First-principles data

crystal & symmetry & method & result \\
\hline
tetragonal Ba4PbSe5 & I4 & r2SCAN+rVV10 & nearest-neighbour Pb–Se distance 2.89 Å; nearest-neighbour Ba–Se distance 3.26 Å \\
cubic RaSrZrSnO6 & F-43m & r²SCAN & nearest-neighbour Sn–O distance 2.07 Å; nearest-neighbour Zr–O distance 2.09 Å; nearest-neighbour Ra–O distance 2.94 Å; nearest-neighbour Sr–O distance 2.94 Å \\